Simulation summary

monoclinic Sr4Ge2Bi5 in P2/m, no. 10
functional: r2SCAN+rVV10
electric field gradient (EFG) Vzz at germanium nuclei: -9.30 ×10²¹ V/m²
EFG asymmetry (Ge): 0.26
modulus of the germanium nuclear quadrupole coupling e²Qq/h: 44.1 MHz
max. NQR freq. (Ge): 7.31 MHz

Sr2TiO3F2 in P4/nmm, holes
functional: HSE06+SOC
maximum S²σ/τ at room temperature: 7.6 ×10¹⁰ W/(m K² s)
maximum S²σ/τ at 600 K: 15 ×10¹⁰ W/(m K² s)
maximum S²σ/τ at 900 K: 21 ×10¹⁰ W/(m K² s)

tetragonal MgAg2GeS4 in I-42m, no. 121
functional: PBEsol
remark: doubtful
relative permittivity εr (electronic contribution, averaged over directions): 7.056
static refractive index n(0) averaged over directions: 2.656

La6C2NS3 in C2/m
functional: r2SCAN
mean imaginary part of the interband dielectric function from 800 to 2500 nm: 2.2

Sc2CrAl3 in P63/mmc
functional: r2SCAN
electric field gradient (EFG) Vzz at scandium nuclei: 1.45 ×10²¹ V/m²
EFG asymmetry (Sc): 0.00
modulus of the scandium nuclear quadrupole coupling e²Qq/h: 7.73 MHz
max. NQR freq. (Sc): 1.66 MHz
electric field gradient (EFG) Vzz at chromium nuclei: 0.85 ×10²¹ V/m²
EFG asymmetry (Cr): 0.00

cubic ScRhZn4 in F-43m, no. 216
functional: r2SCAN
electric field gradient (EFG) Vzz at scandium nuclei: 0.00 ×10²¹ V/m²
electric field gradient (EFG) Vzz at rhodium nuclei: 0.00 ×10²¹ V/m²
electric field gradient (EFG) Vzz at zinc nuclei: -1.47 ×10²¹ V/m²
EFG asymmetry (Zn): 0.00
modulus of the zinc nuclear quadrupole coupling e²Qq/h: 4.33 MHz
max. NQR freq. (Zn): 1.30 MHz

MgSnF6 in P312
functional: GW (G0W0 from PBEsol)
calculated minimum direct band gap: 9.376 eV

lanarkite-type Pb2O(SeO4), holes in the valence band
functional: HSE06+SOC
thermopower at 600 K for a doping level of 1e+18 cm⁻³: 699 uV/K
thermopower at 600 K for a doping level of 1e+19 cm⁻³: 501 uV/K
thermopower at 600 K for a doping level of 1e+20 cm⁻³: 304 uV/K
thermopower at 600 K for a doping level of 1e+21 cm⁻³: 125 uV/K

tetragonal ZnIn2SnAs4 in I-42m, no. 121, (110) surface plane, outermost layer As, subsurface 2 In, from the bulk band edges
functional: r2SCAN+rVV10
E_vac − E_CBM: 4.78 eV

VHfSe3Te in Pm
functional: rev-vdW-DF2
formation enthalpy: -0.86 eV/atom

orthorhombic NaCdVO4 in Cmcm, no. 63, P_{O} (2-fold site), substitution level 1/16
functional: HSE06
energy of substitution: 5.15 eV

HfMnGa5 in P4/mmm
functional: r2SCAN
bulk modulus B: 97 GPa